At the DFT-PBEsol level, hexagonal antiperovskite BiBa3N shows a cell volume V (Z = 2) of 330.9 Å³.